First-principles data

La3Te2S2 (C2/m) by r2SCAN+rVV10 => density of states at the Fermi level 0.43 per eV per atom
K3MgH5 (I4/mcm) by r2SCAN shifted to the HSE06 gap => energy at which direct absorption first reaches 1 per micrometre 4.51 eV, calculated energy difference ΔE (absorption onset minus band gap) 0.08 eV, energy at which direct absorption first reaches 10 per micrometre 5.09 eV, optical absorption coefficient for vertical transitions at a wavelength of 589 nm 0.00 per μm, ideal PCE at 0.5 μm absorber thickness (direct transitions only) 0.0 %
BaMg2In2N4 (P4/m) by r²SCAN => D_calc 5.68 g cm⁻³, energy relative to competing phases 24 meV/atom, E_coh 3.85 eV per atom
NiCuBi2 (P-3m1) by DFT-LDA => frequency of the lowest Γ-point optical mode (negative values denote imaginary frequencies) 82.38 cm^-1
NiV2O6 (nickel(II) metavanadate) (C2/c), (001) surface, 5.3 Å film by GGA-PBEsol => highest spin moment of any atom 1.453 μ_B
Ag4CdSi2Te7 (C2), temperature: 600, bands: hse06, carriers: holes, doping: 19 by AMSET without the carriers' screening of phonons (r2SCAN's bands fitted to HSE06's, with spin-orbit coupling) => AMSET-calculated hole mobility μh at 600 K 41 cm²/(V s), hole mobility μh at 600 K along the second-highest-mobility axis (AMSET) 30 cm²/(V s), relative contribution of polar optical phonons to hole scattering in the pure crystal at 600 K 93 %, inverse hole lifetime due to polar phonons in the impurity-free crystal at 600 K 74.7 per ps, μh (p = 10¹⁹ cm⁻³, 600 K, AMSET) 30 cm²/(V s), AMSET-predicted p-type electrical conductivity at a carrier density of 10¹⁹ cm⁻³ and T = 600 K 48 S/cm
Sc24CrSe24S23 (P1) by r²SCAN => average volume per atom 21.1 Å³/atom
TlCu3Sc2S5 (Cmcm), (130) surface by r²SCAN => valence band maximum below the vacuum level 4.66 eV
CuNi/amorphous silica by r2SCAN with HSE06 band edges (remark: a learned potential made the glass; doubtful) => Schottky barrier to the valence band 5.054 eV
inverse weberite ZnFeF5·2H2O by r2SCAN+U => magnitude of CQ(H) 0.259 MHz, highest ν_NQR(H) 0.204 MHz
LaYBi (P4/nmm) by r2SCAN+rVV10 => formation energy -0.87 eV per atom
SrZn2(AsO4)2 (P2_1/c), Mn_Zn, site 4e at 0.43 0.07 0.72 by r2SCAN with HSE06 band edges (remark: further charges may be stable) => full width at half maximum of the emission band at room temperature for electron capture at charge +2 0.79 eV
Co8Ir (I4/mmm) by r²SCAN => rigidity modulus 104 GPa, modulus of elasticity 268 GPa
Sc2GaAlN4 (I-4), -1.5% uniaxial strain along [110] by GGA-PBEsol => strain energy 1.151 meV/atom, uniaxial stress (tension positive) -2.010 GPa
CaIrAl2 (Pnma) by r²SCAN => closest Ir–Al contact distance 2.53 angstrom, closest Ca–Ir contact distance 2.88 angstrom
nitrate of potash phase IV, p-type carriers by HSE06 with spin–orbit coupling (remark: The holes are so heavy that they may hop rather than move in bands, which the calculation assumes) => maximum power factor per unit relaxation time (PF/τ) at room temperature 7.5 ×10¹⁰ W/(m K² s), maximum power factor per unit relaxation time (PF/τ) at 600 K 6.8 ×10¹⁰ W/(m K² s), maximum power factor per unit relaxation time (PF/τ) at 900 K 5.2 ×10¹⁰ W/(m K² s)